DFT results

| Crystal | Space group | Case | Functional | Result |
|---|---|---|---|---|
| Tm5Pb3Ge | C2/m | (110) surface | r2SCAN | E_surf 1.1 J/m2 |
| defect chalcopyrite CdAl2S4 | - | n-type carriers | HSE06 + spin-orbit coupling | S (900 K, doping 1e+18 cm⁻³) -477 uV/K; S (900 K, doping 1e+19 cm⁻³) -282 uV/K; S (900 K, doping 1e+20 cm⁻³) -117 uV/K |
| Nb14RuIr | Cmmm | - | r2SCAN | reflectance (λ = 450 nm) 59 %; reflectance (λ = 550 nm) 64 %; reflectance (λ = 633 nm) 66 %; reflectance (λ = 650 nm) 66 % |
| Ba5Bi2O2 | C2/m | - | r2SCAN+rVV10 | minimum Ba–O interatomic distance 2.50 Å; minimum Ba–Bi interatomic distance 3.52 Å |
| Ag2MgGeS4 | I-4 | - | HSE06 | calculated smallest direct gap 2.45 eV |
| MgCd7O8 | P3m1 | v_Cd defect, site 3d at 0.5 0.5 0.99, in the growth that favours it most | r2SCAN with HSE06 band edges | energy of formation for net charge +4 with the electron chemical potential at the VBM 3.52 eV; energy of formation for net charge +2 with the electron chemical potential at the VBM 2.99 eV; energy of formation for net charge +1 with the electron chemical potential at the VBM 3.65 eV; energy of formation for net charge -1 with the electron chemical potential at the VBM 4.92 eV; energy of formation for net charge -2 with the electron chemical potential at the VBM 6.20 eV |
| Rb3CuCl4 | Pmn2_1 | - | r2SCAN+rVV10 | principal EFG component Vzz at the Cu site 12.5 ×10²¹ V/m²; asymmetry parameter η of the Cu EFG tensor 0.06; magnitude of the Cu quadrupole coupling constant 66.7 MHz; highest pure quadrupole resonance frequency of copper 33.4 MHz |
| LiRu7Rh4 | P3m1 | spin-orbit: if heavy | r2SCAN | r2SCAN resistivity of a square wire of width 8 nm at 300 K, including any spin-orbit correction 12.7 μΩ·cm |